| Compound | Space group | Functional | Result |
|---|---|---|---|
| Hf3SiC | Cmcm | r²SCAN | conventional cell volume 328.0 Å³; number of formula units Z 4 |
| MnPt4Li3 intermetallic | Pmmm | PBEsol | unit cell volume (Z = 1) 106.8 Å³ |
| NiPt | R-3m | PBEsol | cell volume V (hexagonal axes) 78.01 Å³; number of atoms in the cell 6 |
| kalsilite (KAlSiO4) | P63 | PBE | unit cell volume 209.8 Å³; number of atoms in the cell 14; volume per atom 14.99 Å³ |
| Zn2MgSi3N6 | P31m | PET-OMAD-S (machine-learned potential) | unit cell volume 126.9 Å³; number of atoms in the cell 12 |
| K4Li2BiSb (potassium lithium bismuth antimonide) | Amm2 | HSE06+D3 | unit-cell volume 532.2 Å³; number of formula units Z 2 |
| Ti3Te4 (titanium telluride) | P6_3/m | PBEsol | cell volume V (Z = 2) 354.6 Å³; volume per atom 25.33 Å³ |
| calcium squarate | I4_1/amd | MACE-MPA-0 (machine-learned potential) | unit cell volume 502.3 Å³; number of formula units Z 4; volume per atom 13.95 Å³ |
| Mg3Sn2ZnO6 (magnesium tin zinc oxide) | P4mm | HSE06+D3 | conventional cell volume (12 atoms) 195.9 Å³ |
| Y3Co4 intermetallic | Immm | r²SCAN | volume of the unit cell 270.8 Å³; number of atoms in the cell 14 |
| NaTmO2 (sodium thulium oxide) | R-3m | r²SCAN | volume of the unit cell (hexagonal axes) 157.8 Å³; number of formula units Z 3; volume per atom 13.15 Å³ |
| HfNbC2 (hafnium niobium carbide) | P-6m2 | HSE06 | cell volume V 55.05 Å³; number of atoms in the cell 4; volume per atom 13.76 Å³ |